Simulation summary

With DFT-r2SCAN, we obtain for WTa2V3C3 (P3m1) a cell volume (Z = 1) of 108.9 Å³ and a volume per atom of 12.10 Å³.

Calculations on WGeAs (#12) with r2SCAN+rVV10 yield a cell volume of 200.6 Å³, a number of atoms in the cell of 12 and a volume per atom of 16.72 Å³.

With r2SCAN+rVV10, we obtain for AuPt2Zn (#119) a cell volume (8 atoms) of 121.9 Å³ and a volume per atom of 15.24 Å³.

Calculations on Zr2Co12P7 (#174) with DFT-PBE yield a cell volume (21 atoms) of 243.8 Å³ and a volume per atom of 11.61 Å³.